Computed values

Formula	Space group	Method	Result
B31 nickel monosilicide	-	DFT (LDA)	unit cell volume (8 atoms) 92.08 Å³
HfZrTi2Nb4Ge4	Amm2	DFT-PBEsol	unit cell volume 414.9 Å³; number of atoms in the cell 24
orthorhombic dipotassium sulfate (K2SO4)	Pnma	vdW-DF3-opt2	unit cell volume 423.4 Å³; number of atoms in the cell 28
orthorhombic Mg2AuIn2	Cmmm	DFT-PBE	unit cell volume (10 atoms) 223.9 Å³
monoclinic IrAsS3	P2/m	r2SCAN+rVV10	unit cell volume (Z = 2) 201.2 Å³
cubic GaAg3	Pm-3m	PET-MAD-S 1.6 (machine-learned potential)	unit cell volume (4 atoms) 68.12 Å³
Pb3(CO3)2F2	Cm	r2SCAN+rVV10	unit cell volume 348.1 Å³; number of formula units Z 2
SrGdZn2Ga2	P-3m1	HISS	unit cell volume (Z = 1) 137.4 Å³; volume per atom 22.90 Å³
Li4NiSi2O7	P1	r2SCAN+U	unit cell volume 138.6 Å³; number of atoms in the cell 14; volume per atom 9.900 Å³
orthorhombic KTlBr4	Pnna	r2SCAN+rVV10	unit cell volume (24 atoms) 838.8 Å³
LuAl2N3	Imm2	DFT-HSE06	unit cell volume (12 atoms) 147.1 Å³; volume per atom 12.26 Å³
monoclinic NbV3Pd8	C2/m	DFT-HSE06	unit cell volume 344.9 Å³; number of atoms in the cell 24
A15 niobium-three-tin	-	DFT-r2SCAN	unit cell volume 149.2 Å³; number of atoms in the cell 8; volume per atom 18.65 Å³
monoclinic Sm2Mn3Sb4S12	C2/m	LAK	unit cell volume (42 atoms) 997.5 Å³
tetragonal Au7CdAl2	I4/mmm	DFT-r2SCAN	unit cell volume 364.2 Å³; number of formula units Z 2
hexagonal bismuth selenide chloride (BiSeCl)	P6_3mc	HSE06+D3(BJ)	unit cell volume (6 atoms) 169.7 Å³